Calculated properties

Q: What does PBEsol+U give for La2Ir3PdSi4 (P-4m2, No. 115)?
A: The electronic density of states near the Fermi level (within about 0.2 eV) is 0.610 states/eV per atom.